DFT results

- monoclinic Zn4HfGeO8 in C2/m: r2SCAN CBM effective mass 0.30 m₀
- triclinic C8H13Cl2N5O4Zn in P-1: r2SCAN+rVV10 CBM effective mass 23.00 m₀
- tetragonal CaS2 in I4/mcm: r2SCAN CBM effective mass 0.62 m₀
- cubic MnV4Se8 in F-43m: r2SCAN CBM effective mass 13.00 m₀
- orthorhombic Tl2VBr5 in Cmcm: r2SCAN+U+rVV10 CBM effective mass 22.00 m₀
- AlInSiS in Cc: MS2 CBM effective mass 0.51 m₀
- monoclinic K2PdHg2Cl8 in C2/m: HSE06 (remark: doubtful) CBM effective mass 1.44 m₀
- Zn5TeSe4 in I-4m2: r2SCAN CBM effective mass 0.13 m₀
- KCrGeSe3 in P21/m: r2SCAN+rVV10 CBM effective mass 0.79 m₀
- tetragonal ordered In0.5Al0.5F2 in I4/mcm: r2SCAN CBM effective mass 0.55 m₀
- orthorhombic SnOF2 in Pca21: r2SCAN+rVV10 CBM effective mass 0.44 m₀
- monoclinic CsGa3S5 in P21/c: r2SCAN+rVV10 CBM effective mass 0.41 m₀
- monoclinic AlGaNb2O8 in Cm: GLLB-SC (remark: doubtful) CBM effective mass 1.68 m₀
- rhombohedral La2FeRhO6 in R-3: PBEsol CBM effective mass 0.76 m₀
- SrMoO4 in I41/a, at 16 GPa: HSE06 CBM effective mass 2.83 m₀
- tetragonal Sr4PbSe5 in I4/m: r2SCAN+rVV10 CBM effective mass 0.26 m₀